Q: What does r²SCAN give for LiMg4Au3Al4O12 [C2/m]?
A: The calculated Kane energy EP of the lowest direct interband transition is 0.14 eV.

Q: What does r2SCAN+U give for NdCu3Fe4O12 [Im-3] (gap: HSE06, wavelength: 589, thickness: 50) (remark: 4f levels left out)?
A: The calculated Kane energy EP of the lowest direct interband transition is 0.21 eV.

Task: estimate the r²SCAN result for orthorhombic indium molybdate.
Answer: calculated Kane energy EP of the lowest direct interband transition 0.01 eV

Q: What does r²SCAN give for RaZrO3 [Pm-3m]?
A: The calculated Kane energy EP of the lowest direct interband transition is 0.81 eV.